First-principles data

Within DFT-r2SCAN, La2TiPd3As4 [P-4m2] is found to have a density of states at the Fermi level of 0.43 per eV per atom.
Within DFT-r2SCAN, CaFe<sub>2</sub>Si<sub>2</sub>B [P4/mmm] is found to have a density of states at the Fermi level of 0.32 per eV per atom.
Within r2SCAN+rVV10, Sr2AuGaP [P21/m] is found to have a density of states at the Fermi level of 0.34 per eV per atom.
Within DFT-r2SCAN, SrCaRuO4 [I4mm] is found to have a density of states at the Fermi level of 0.24 per eV per atom.
Within DFT-r2SCAN, YTiAs [I4/mmm] is found to have a density of states at the Fermi level of 0.60 per eV per atom.
Within DFT-r2SCAN, Ti2S [Pnma] is found to have a density of states at the Fermi level of 0.66 per eV per atom.
Within DFT-r2SCAN, Ba<sub>6</sub>IrPt<sub>2</sub> [R-3] is found to have a density of states at the Fermi level of 0.69 per eV per atom.
SrCa<sub>2</sub>Ag<sub>2</sub>Al<sub>7</sub> [R-3m] was studied in DFT-r2SCAN, where its density of states at the Fermi level equals 0.38 per eV per atom.
Within DFT-r2SCAN, NiCu<sub>3</sub>Au<sub>2</sub> [Cmmm] is found to have a density of states at the Fermi level of 0.32 per eV per atom.
Nb2NiSe6 [C2/m] was studied in r2SCAN+rVV10, where its density of states at the Fermi level equals 0.20 per eV per atom.
YIrB [P-6m2] was studied in DFT-r2SCAN, where its density of states at the Fermi level equals 0.76 per eV per atom.
Within DFT-r2SCAN, Sr<sub>2</sub>GaAl<sub>2</sub> [C2/m] is found to have a density of states at the Fermi level of 0.49 per eV per atom.
Within DFT-r2SCAN, Y3Ni8Ag [R3m] is found to have a density of states at the Fermi level of 0.67 per eV per atom.
Within DFT-r2SCAN, La2PdPt3Si4 [P-4m2] is found to have a density of states at the Fermi level of 0.49 per eV per atom.
Ni<sub>2</sub>F<sub>5</sub> [C2/m] was studied in r2SCAN+U, where its density of states at the Fermi level equals 0.15 per eV per atom.
Ti<sub>2</sub>MnCo [P4/mmm] was studied in DFT-r2SCAN, where its density of states at the Fermi level equals 0.41 per eV per atom.
Zr<sub>2</sub>NiZn<sub>6</sub> [P-3m1] was studied in DFT-r2SCAN, where its density of states at the Fermi level equals 0.50 per eV per atom.
Ca<sub>2</sub>Au<sub>3</sub>Al<sub>4</sub>Ge<sub>2</sub> [Cmmm] was studied in DFT-r2SCAN, where its density of states at the Fermi level equals 0.30 per eV per atom.
Within DFT-r2SCAN, Sr2Rh3PtSb4 [P-4m2] is found to have a density of states at the Fermi level of 0.50 per eV per atom.
Within DFT-r2SCAN, LaGaSi<sub>2</sub> [P-3m1] is found to have a density of states at the Fermi level of 0.38 per eV per atom.
Eu2SnBr6 [R-3m] was studied in r2SCAN+rVV10, where its density of states at the Fermi level equals 0.15 per eV per atom.
Within DFT-r2SCAN, Ta<sub>2</sub>Nb<sub>4</sub>In<sub>3</sub>C<sub>3</sub> [C2/c] is found to have a density of states at the Fermi level of 0.42 per eV per atom.
Rh<sub>6</sub>Ga<sub>5</sub>Ge [Cmmm] was studied in DFT-r2SCAN, where its density of states at the Fermi level equals 0.36 per eV per atom.
Within DFT-r2SCAN, Au<sub>7</sub>Zn<sub>2</sub>Ga [C2/c] is found to have a density of states at the Fermi level of 0.27 per eV per atom.
Within DFT-r2SCAN, TaMn<sub>2</sub>Co<sub>3</sub> [Cmmm] is found to have a density of states at the Fermi level of 0.32 per eV per atom.
Y<sub>7</sub>Pt<sub>5</sub>In<sub>6</sub>Ge<sub>3</sub> [P-6] was studied in DFT-r2SCAN, where its density of states at the Fermi level equals 0.30 per eV per atom.
Within DFT-r2SCAN, UCo2Ag2S6 [C2/m] is found to have a density of states at the Fermi level of 0.17 per eV per atom.
Within DFT-r2SCAN, Y<sub>9</sub>Pt<sub>13</sub> [C2/m] is found to have a density of states at the Fermi level of 0.34 per eV per atom.
Cs3PbCe3Te8 [R-3m] was studied in r2SCAN+rVV10, where its density of states at the Fermi level equals 0.77 per eV per atom.
Within DFT-r2SCAN, Sr<sub>3</sub>Re<sub>2</sub>O<sub>9</sub> [R-3m] is found to have a density of states at the Fermi level of 0.33 per eV per atom.
La<sub>2</sub>Ir<sub>3</sub>Al<sub>9</sub> [Cmcm] was studied in DFT-r2SCAN, where its density of states at the Fermi level equals 0.36 per eV per atom.
ordered K1.5Na0.5UTe3 [C2/m] was studied in r2SCAN+rVV10, where its density of states at the Fermi level equals 0.19 per eV per atom.